First-principles data

formula; space group; method; result
Mn5(HPO4)2(PO4)2·4H2O; C2/c; r²SCAN+U; "hole effective mass at 16° from the a axis 18 m_0; mh* along b 23 m_0; mh at 16° to the (001) plane normal 26 m_0"
NaCs5As2; P6_3/mmc; r²SCAN+rVV10; "valence-band hole effective mass within the ab plane 2.4 m_0; c-axis hole effective mass 6.0 m_0"
SrBaSiO4; P2_1/m; r2SCAN meta-GGA; "effective hole mass mh parallel to [101] 3.1 m_0; mh* along b 8.6 m_0"
Co2CuCl6; C2/c; r²SCAN+U+rVV10; "c-axis hole effective mass 3.1 m_0; hole effective mass perpendicular to the bc plane 10 m_0; mh* along b 14 m_0"
NiTl3K3Br8; R-3m; r²SCAN+U+rVV10; "valence-band hole effective mass within the ab plane 2.2 m_0; c-axis hole effective mass 0.56 m_0"
MnSrF6; P-31c; r²SCAN+U; "valence-band hole effective mass within the ab plane 13 m_0; c-axis hole effective mass 19 m_0"
YbCa2SbBr3; P4/mmm; r²SCAN+rVV10; "valence-band hole effective mass within the ab plane 37 m_0; c-axis hole effective mass 16 m_0"
RbCaRuCl6; P312; r²SCAN+rVV10; valence-band hole effective mass within the ab plane 14 m_0